Computed values

Within r2SCAN meta-GGA, wurtzite BeSe is found to have a conduction-band effective mass of 0.40 mₑ.